First-principles data

Within r2SCAN meta-GGA, cubic Ni₂AlO₄ (space group Fd3̄m) is found to have a volume of the unit cell (56 atoms) of 529.8 Å³.
trigonal TiO₂ (space group P3₁21) was studied in rigid-ion Morse (force field), where its unit cell volume (9 atoms) equals 172.7 Å³ and its volume per atom equals 19.19 Å³.
Rb2SeSO5 (space group P1) was studied in r2SCAN meta-GGA, where its cell volume (Z = 1) equals 189.0 Å³.
Al4GaNAs4 (space group I-4) was studied in r2SCAN meta-GGA, where its unit cell volume equals 391.0 Å³ and its number of atoms in the cell equals 20.
Within r2SCAN meta-GGA, monoclinic SrCa₃Hf₄O₁₂ (space group Pm) is found to have a volume of the unit cell of 258.8 Å³, a number of formula units Z of 1 and a volume per atom of 12.94 Å³.
rhombohedral BaAl₂ZrO₆ (space group R32) was studied in r2SCAN meta-GGA, where its unit cell volume (hexagonal axes, 30 atoms) equals 325.4 Å³.
monoclinic Zn₄MnSe₅ (space group Cm) was studied in r2SCAN meta-GGA, where its cell volume V (Z = 2) equals 463.6 Å³ and its volume per atom equals 23.18 Å³.
Within PW91, B1 NbC is found to have a unit-cell volume of 90.66 Å³ and a number of formula units Z of 4.
hexagonal LaIr₃B₂ (space group P6/mmm) was studied in r2SCAN meta-GGA, where its volume of the conventional unit cell equals 83.34 Å³, its number of formula units Z equals 1 and its volume per atom equals 13.89 Å³.
Within r2SCAN meta-GGA, hexagonal YGe₂ (space group P6/mmm) is found to have a cell volume (Z = 1) of 64.47 Å³ and a volume per atom of 21.49 Å³.
tetragonal SrYSi (space group P4/nmm) was studied in AM05, where its cell volume (6 atoms) equals 177.4 Å³.
Within r2SCAN+rVV10, triclinic ZrVMo₂N₄ (space group P1̄) is found to have a conventional cell volume (Z = 2) of 162.7 Å³.
Within GGA-PBEsol, orthorhombic InAl₇N₂As₆ (space group Pmm2) is found to have a volume of the conventional unit cell of 313.7 Å³ and a number of formula units Z of 1.
Within PET-OMAD-S (machine-learned potential), hexagonal Ca₃Ag₃AsP₂ (space group P6̄) is found to have a unit cell volume (Z = 1) of 176.5 Å³.
monoclinic CeMgCl₆ (space group C2/m) was studied in r2SCAN+rVV10, where its cell volume equals 422.7 Å³ and its number of formula units Z equals 2.
monoclinic Th₂Ir₂Pt₄Ga (space group C2/m) was studied in r2SCAN meta-GGA, where its unit-cell volume (Z = 2) equals 334.1 Å³.
monoclinic Pb₂Hg₃Se₂Te₃ (space group C2/m) was studied in GGA-PBEsol, where its unit cell volume equals 554.5 Å³, its number of atoms in the cell equals 20 and its volume per atom equals 27.73 Å³.
hexagonal Si₃P₄ (space group P6₃/m) was studied in HSE06 hybrid DFT, where its conventional cell volume equals 299.0 Å³, its number of formula units Z equals 2 and its volume per atom equals 21.35 Å³.
monoclinic CrGa₄Ge (space group C2/m) was studied in r2SCAN meta-GGA, where its cell volume V equals 2645 Å³ and its number of formula units Z equals 24.
rhombohedral Sr₂Ni₅Zn₁₂ (space group R3̄m) was studied in r2SCAN meta-GGA, where its unit cell volume (hexagonal axes, Z = 3) equals 868.7 Å³.
Within r2SCAN-L, monoclinic CaC₂-III is found to have a volume of the unit cell (12 atoms) of 190.9 Å³ and a volume per atom of 15.91 Å³.
tetragonal TiTaAgCu₂ (space group I4mm) was studied in LAK, where its unit cell volume equals 159.0 Å³ and its number of atoms in the cell equals 10.
Within HSE06 hybrid DFT, orthorhombic LaYAl₂O₆ (space group Pmn2₁) is found to have a unit cell volume (20 atoms) of 210.6 Å³.
Within r2SCAN meta-GGA, monoclinic Ca₂ZnGa₃ (space group Cm) is found to have a cell volume (Z = 2) of 249.2 Å³.
Within r2SCAN meta-GGA, trigonal Ba₆RhPtAu (space group P3̄1c) is found to have a cell volume (18 atoms) of 799.9 Å³.
cubic HfPt₅ (space group F4̄3m) was studied in GGA-PBE, where its unit cell volume (24 atoms) equals 405.3 Å³.
Within r2SCAN+D3(BJ), triclinic PtS₂Cl₆ (space group P1̄) is found to have a unit cell volume (9 atoms) of 225.5 Å³ and a volume per atom of 25.06 Å³.
tetragonal Zn₃InO₄ (space group I4̄2m) was studied in SevenNet-0 (machine-learned potential), where its cell volume V (16 atoms) equals 220.4 Å³.
Within PET-OMat-S (machine-learned potential), tetragonal Au₂HgSiTe₄ (space group I4̄2m) is found to have a conventional cell volume (16 atoms) of 511.3 Å³.
Within OFR2, trigonal SrLaPd₂Sb₂ (space group P3̄m1) is found to have a unit cell volume (6 atoms) of 154.6 Å³ and a volume per atom of 25.77 Å³.
tetragonal SrFe₂As₂ (space group I4/mmm) was studied in GGA-PBE (remark: doubtful), where its volume of the unit cell (Z = 2) equals 182.9 Å³ and its volume per atom equals 18.29 Å³.
Within optB86b-vdW, Li6Nb5WOF35 (space group P1) is found to have a conventional cell volume (Z = 1) of 590.9 Å³.